Simulation summary

At the r²SCAN level, LaRhPdP2 [P4/nmm] shows a volume per atom of 17.5 A^3/atom. According to PBEsol, monoclinic Zr7P4 [C2/m] has a TCR at 300 K of 0.37 % per K, a specific electrical resistance at 77 K of 15 μΩ·cm, a lowest 8 nm nanowire resistivity among the three axes at 300 K of 96 μΩ·cm, a 300 K current-weighted mean free path of conduction electrons of 2.9 nm, a Drude relaxation time at 300 K of 11 fs and an electronic heat conductivity λ_e at 300 K by the Wiedemann–Franz–Lorenz law of 6.7 W/mK.